Calculated properties

| compound | space group | functional | remark | r2SCAN E_act for H₂S_ads dissociation [eV] | r2SCAN TS energy for H₂S dissociation relative to the gas-phase molecule and clean surface [eV] |
|---|---|---|---|---|---|
| Mg₅RhPd₅Pb(116) slab | I4̄m2 | DFT (r2SCAN) | on (116), nearest to Rh | 0.28 | -0.6 |